Calculated properties

At the HSE06+D3(BJ) level, the point defect Al_Ta (site 1 of 2) in 4Hb-tantalum disulfide (#194) (1 in 12) shows an energy of substitution of 0.94 eV. According to HSE06, the point defect Sn_As (next to 1 As and 5 In) in GaInAs2 (#38) (1 in 24) has an energy of substitution of 0.44 eV. According to SCAN+rVV10, Si substituting for Al (site 2 of 2) in InGaAl2P4 (I-4) (1 in 10) (remark: doubtful: it includes the strain energy of another functional's geometry) has an energy of substitution of 2.24 eV. At the PET-OMAD-S (machine-learned potential) level, the point defect Si_P (site 2 of 4) in Al7InP4As4 (#6) (1 in 16) shows an energy of substitution of 2.06 eV. At the PBEsol level, the point defect Sn_In in InPd2Np2 (#127) (1 in 6) (remark: not the ground state) shows an energy of substitution of -0.50 eV. According to r²SCAN, the point defect Au_Ni in Al6CuNi2Pt3 (#10) (1 in 4) (remark: doubtful: it includes the strain energy of another functional's geometry) has an energy of substitution of 0.86 eV. At the SOGGA level, the point defect Sb_Sn (next to 2 Ge and 2 Sn) in Sn2Ge3 (#5) (1 in 12) (remark: doubtful: it includes the strain energy of another functional's geometry) shows an energy of substitution of 0.56 eV. According to PBEsol, the point defect Sb_P (4-fold site) in Mn4YBaP4 (#123) (1 in 16) has an energy of substitution of 1.77 eV. At the r2SCAN+D3(BJ)-ATM level, the point defect Sn_Ga (site 3 of 4) in Ga9ZnMg2 (#123) (1 in 18) (remark: doubtful: it includes the strain energy of another functional's geometry) shows an energy of substitution of 0.34 eV. According to r²SCAN, the point defect H_O in 3R-copper aluminum oxide (1 in 14) has an energy of substitution of 6.31 eV. According to HSE06, the point defect Cu_Mg in MgCa2Ba (#123) (1 in 8) has an energy of substitution of 0.32 eV. At the r²SCAN level, the point defect Li_Zn (8-fold site) in Zn4Ca3 (#12) (1 in 20) shows an energy of substitution of 0.56 eV. According to HSE06, the point defect Re_Ta in tantalum diboride (TaB2) (#164) (1 in 18) has an energy of substitution of 2.92 eV. According to r²SCAN, the point defect Pt_Ag (13-fold site) in Cu2Ag (#12) (1 in 12) has an energy of substitution of -0.53 eV. According to SevenNet-0 (machine-learned potential), the point defect Mg_Zn (next to 3 Pt and 5 Zn) in Zn7Pt4Ca3 (#2) (1 in 14) has an energy of substitution of -0.14 eV. According to PBEsol, the point defect In_Si in monoclinic Cu2SiS3 (1 in 6) has an energy of substitution of 0.54 eV. According to HSE06, the point defect Fe_Ag in AgTi2 (#139) (1 in 9) has an energy of substitution of 0.29 eV. According to r2SCAN-L, the point defect As_Sb in Sb2Se2Te (#166) (1 in 14) (remark: doubtful: it includes the strain energy of another functional's geometry) has an energy of substitution of 0.33 eV. According to TM, the point defect Sn_Si in AuSrSi (#187) (1 in 8) (remark: doubtful: it includes the strain energy of another functional's geometry) has an energy of substitution of -0.15 eV. According to MS1, the point defect Bi_Sb (3-fold site) in YSb4Te7 (#164) (1 in 12) (remark: doubtful: it includes the strain energy of another functional's geometry) has an energy of substitution of -0.20 eV. According to r²SCAN, the point defect N_O in cubic cadmium peroxide (1 in 16) has an energy of substitution of 2.72 eV. At the r²SCAN level, the point defect As_S (site 4 of 4) in MoWTa2S8 (#44) (1 in 16) (remark: doubtful: it includes the strain energy of another functional's geometry) shows an energy of substitution of 1.96 eV. According to BEEF-vdW, the point defect Cu_Pb in lead zirconate (PbZrO3) (#74) (1 in 8) (remark: doubtful: it includes the strain energy of another functional's geometry) has an energy of substitution of 3.51 eV. According to HSE06, the point defect Li_Au (next to 12 Pd) in Au3Pd8 (#12) (1 in 9) (remark: doubtful: the cells may differ in a second way, such as a distortion that only some of them made, so their differences needn't come from the stated change) has an energy of substitution of -1.10 eV.